r²SCAN+rVV10 predicts that MgIn$_{2}$As$_{2}$ (R$\bar{3}$m, No. 166) has a volume of the conventional unit cell (hexagonal axes) of 368.2 Å³ and a number of formula units Z of 3.
HSE06 gives CoGa3 (P42/mnm) a volume of the conventional unit cell of 244.2 Å³ and a number of formula units Z of 4.
PBEsol gives FeSiAs (F$\bar{4}$3m, No. 216) a volume of the conventional unit cell (Z = 4) of 167.0 Å³ and a volume per atom of 13.92 Å³.
MACE-MPA-0+D3(BJ) (machine-learned potential) predicts that ZrGe2Si3O12 (P1) has a volume of the conventional unit cell of 242.1 Å³ and a number of atoms in the cell of 18.
r²SCAN gives Nb5C4H (I4/m) a volume of the conventional unit cell of 222.0 Å³ and a number of atoms in the cell of 20.
HSE06+D3 predicts that C$_{8}$H$_{7}$NS$_{2}$ (P2$_{1}$, No. 4) has a volume of the conventional unit cell (36 atoms) of 416.3 Å³.
PET-OMAD-S (machine-learned potential) gives InAs (P4$_{2}$/mnm, No. 136) a volume of the conventional unit cell of 239.1 Å³ and a number of atoms in the cell of 8.
BEEF-vdW gives Ca$_{2}$Y$_{2}$AgAuTe$_{6}$ (Amm2, No. 38) a volume of the conventional unit cell of 730.2 Å³ and a number of formula units Z of 2.
PBEsol gives Pb$_{2}$YNbO$_{6}$ (Fm$\bar{3}$m, No. 225) a volume of the conventional unit cell (Z = 4) of 578.0 Å³.
r²SCAN+rVV10 gives hexagonal BiPO$_{4}$ (P3$_{1}$21, No. 152) a volume of the conventional unit cell of 270.7 Å³ and a number of formula units Z of 3.
PBEsol predicts that InY$_{2}$AlN$_{4}$ (I$\bar{4}$, No. 82) has a volume of the conventional unit cell of 241.7 Å³, a number of formula units Z of 2 and a volume per atom of 15.11 Å³.
MACE-MPA-0 (machine-learned potential) predicts that Mn$_{4}$Fe$_{7}$RhSi$_{4}$ (P$\bar{4}$3m, No. 215) has a volume of the conventional unit cell (Z = 1) of 179.5 Å³.